{"formula": "BaCaCu2Si2", "sg": "P-3m1, trigonal", "xc": "r2SCAN meta-GGA", "absorption of a small sphere in water (400 to 700 nm) [μm²/μm³]": 36, "absorption of a small sphere in water (700 to 1350 nm) [μm²/μm³]": 4.8}
{"formula": "SrHfGe2O7", "sg": "C2, monoclinic", "xc": "r2SCAN meta-GGA", "remark": "signs depend on the cell's orientation", "piezoelectric stress coefficient (e34) [C/m²]": -0.73, "piezoelectric stress coefficient (e36) [C/m²]": -0.07}
{"formula": "Ti4MnCr", "sg": "Cmme, orthorhombic", "case": "superlattice, 2/2 stacking", "xc": "DFT (PBEsol)", "formation energy [eV/atom]": -0.07}
{"formula": "CsMg3CdAs3", "sg": "Pmm2", "case": "neutral Cs vacancy, 32-atom cell, from the pure elements", "xc": "r2SCAN meta-GGA", "formation energy [eV]": 3.24}